DFT results

Calculations on CaMg14O16Zn (No. 47) with DFT-r2SCAN yield an E_form of -2.86 eV per atom.

Calculations on PbRe4O12 (Im-3m) with DFT-r2SCAN yield a B0 of 251 GPa.

Calculations on the point defect Mn_Sc in discandium trisulfide (No. 12) (site 2a at 0 0 0) with DFT-HSE06 yield a (-1/0) acceptor level above the valence band of 1.12 eV and a (-1/0) acceptor level below the conduction band of 0.80 eV.

Calculations on C8H6BrCl3O (No. 2) with r²SCAN+rVV10 yield an effective mass of electrons of 3.10 m_e.

Calculations on Ga4PtSc (No. 63) with DFT-r2SCAN yield a C44 of 40.3 GPa, a C55 of 52.0 GPa and a C66 of 30.7 GPa.

With r²SCAN+U, we obtain for O4VZn2 (No. 12) a Zn-site Vzz of -7.61 ×10²¹ V/m², an asymmetry parameter of the electric field gradient at Zn of 0.76, a Zn quadrupolar coupling constant CQ (absolute value) of 22.4 MHz, a highest ν_NQR(Zn) of 6.18 MHz, a V-site Vzz of 3.65 ×10²¹ V/m² and an asymmetry parameter of the electric field gradient at V of 0.63.

Calculations on the point defect Mo_Nb in Wadsley–Roth Nb9O25P (No. 82) (site 8g at 0.11 0.22 -0.01) with r²SCAN with HSE06 band edges (remark: further charges may be stable; By its imaginary polar vibration the perfect crystal would distort at 0 K, and these numbers are for the undistorted form) yield a 0–0 transition energy for hole capture starting from charge state 0 of 2.91 eV, a Franck–Condon relaxation energy on hole trapping by the 0 charge state of 0.82 eV, an avg. phonon energy (h⁺ capture at q = 0) of 87 meV, a S (Huang–Rhys, lower bound) for h⁺ capture at q = 0 of 9.4, a ΔEb (classical, nonradiative hole capture, q = 0) of 1.34 eV and a peak emission energy Eem for hole capture at charge 0 (if radiative) of 2.09 eV.

Calculations on dineodymium tritelluride (No. 62) with BEEF-vdW (remark: 4f levels left out) yield a calculated band-gap energy of 0.08 eV. Experimentally, Nd2Te3 (phase not stated) has a band gap of 0.8 eV.

Calculations on the v_Ge-Si_Ge associate in alpha-quartz germanium oxide with DFT-HSE06 (remark: Si_Ge–v_Ge(0) has rearranged away from the named sites; the host may rearrange around Si_Ge–v_Ge(0); Si_Ge–v_Ge can rearrange into a lower defect; shallow levels aren't counted) yield a highest stable charge state of 0 e.

Calculations on Al2Zn (No. 164) with DFT-r2SCAN yield an average Bader volume of Zn of 16.5 Å³ and an average Bader volume of Al of 15.0 Å³.

Calculations on N6Np3P (No. 36) with DFT-r2SCAN yield a P–N nearest-neighbor distance of 1.65 Å and a Np–N nearest-neighbor distance of 2.16 Å.

Calculations on Ca5SrTe6 (No. 12) with r²SCAN+rVV10 yield an E_form of -1.94 eV per atom.